Computed values

r2SCAN predicts that Fe3Pd in Fm-3m has a degree of spin polarization of the current of 77 %, a lowest intraband plasma frequency over all polarization directions of 6.19 eV, a plasma frequency maximized over polarization directions of 6.19 eV, a bulk resistivity times mean free path, ρ_0λ of 9.9 10⁻¹⁶ Ω m², a ρ_0λ along the optimal transport axis of 9.9 10⁻¹⁶ Ω m² and a (ρλ)_max (worst axis) of 9.9 10⁻¹⁶ Ω m².